We ran r2SCAN+D4 on a sheet of GaSe (two layers, parallel, Se over Se) and found that its bilayer binding energy is 0.139 J/m^2.